Simulation summary

Crystal; Symmetry; Theory; Result; expt.
V(BF4)2; No. 12; r2SCAN+U+rVV10; "distance to the convex hull 37 meV atom⁻¹; theoretical density 2.96 g/cc"; -
Ba4RhNBr2; No. 10; r2SCAN+rVV10; "distance to the convex hull 10 meV atom⁻¹; cohesive energy of the solid 4.10 eV atom⁻¹; theoretical density 5.46 g/cc"; -
K2PbO3; No. 62; r2SCAN meta-GGA; "distance to the convex hull 27 meV atom⁻¹; cohesive energy of the solid 3.55 eV atom⁻¹; theoretical density 5.00 g/cc; ΔEf with SOC -1.340 eV atom⁻¹"; -
Na5UO2(HSO4)(SO4)3·H2O; P-1; r2SCAN meta-GGA; "distance to the convex hull 0.0 meV atom⁻¹; cohesive energy of the solid 4.53 eV atom⁻¹; theoretical density 3.31 g/cc; ΔEf with SOC -1.919 eV atom⁻¹"; -
RbPuTiBr6; No. 15; r2SCAN+U; "distance to the convex hull 21 meV atom⁻¹; theoretical density 4.11 g/cc"; -
InTc3O12; No. 161; r2SCAN meta-GGA; "distance to the convex hull 0.0 meV atom⁻¹; cohesive energy of the solid 4.96 eV atom⁻¹; theoretical density 3.15 g/cc"; -
Cs2SnI2Cl4; I4/mmm; r2SCAN+rVV10; "distance to the convex hull 19 meV atom⁻¹; cohesive energy of the solid 3.06 eV atom⁻¹; theoretical density 4.14 g/cc; ΔEf with SOC -1.591 eV atom⁻¹"; -
K2Co2PdO6; No. 12; r2SCAN+U; "distance to the convex hull 0.0 meV atom⁻¹; theoretical density 4.89 g/cc"; -
HgSn2Br6; No. 12; r2SCAN+rVV10; "distance to the convex hull 15 meV atom⁻¹; cohesive energy of the solid 2.56 eV atom⁻¹; theoretical density 5.54 g/cc; ΔEf with SOC -0.710 eV atom⁻¹"; -
CeCu2Cl6; No. 146; r2SCAN+rVV10; "distance to the convex hull 84 meV atom⁻¹; cohesive energy of the solid 3.83 eV atom⁻¹; theoretical density 3.61 g/cc"; -
C13H20Cl2N2Ru; No. 9; r2SCAN+rVV10; "distance to the convex hull 188 meV atom⁻¹; cohesive energy of the solid 4.50 eV atom⁻¹; theoretical density 1.75 g/cc"; -
C14H13N5O2S; No. 2; r2SCAN+rVV10; "distance to the convex hull 316 meV atom⁻¹; cohesive energy of the solid 4.91 eV atom⁻¹; theoretical density 1.54 g/cc"; -
Sr5AgAu; No. 11; r2SCAN meta-GGA; "distance to the convex hull 39 meV atom⁻¹; cohesive energy of the solid 2.48 eV atom⁻¹; theoretical density 4.23 g/cc; ΔEf with SOC -0.305 eV atom⁻¹"; -
RbBaUI6; No. 163; r2SCAN+U; "distance to the convex hull 33 meV atom⁻¹; theoretical density 4.16 g/cc"; -
CaMoO4; No. 141; r2SCAN meta-GGA; "distance to the convex hull 43 meV atom⁻¹; cohesive energy of the solid 5.89 eV atom⁻¹; theoretical density 3.72 g/cc"; CaMoO4 (I41/a): density 4.35 g/cm³
PaTl3Po4; No. 65; r2SCAN+rVV10; "distance to the convex hull 22 meV atom⁻¹; cohesive energy of the solid 3.38 eV atom⁻¹; theoretical density 9.22 g/cc; ΔEf with SOC -0.343 eV atom⁻¹"; -